DFT results

compound & symmetry & functional & result \\
\hline
Ni2IrZn8 & C2/m & r²SCAN & V$_{zz}$ at the Ni nucleus 1.20 ×10²¹ V/m²; η$_{Q}$(Ni) 0.65; Ni quadrupolar coupling magnitude 4.71 MHz; highest-frequency Ni NQR line 2.51 MHz \\
Rb$_{2}$PdWS$_{4}$ & Fddd, No. 70 & r2SCAN+rVV10 & V$_{zz}$ at the Rb nucleus -3.68 ×10²¹ V/m²; η$_{Q}$(Rb) 0.66; Rb quadrupolar coupling magnitude 11.9 MHz; highest-frequency Rb NQR line 6.35 MHz; V$_{zz}$ at the W nucleus -17.9 ×10²¹ V/m²; η$_{Q}$(W) 0.16 \\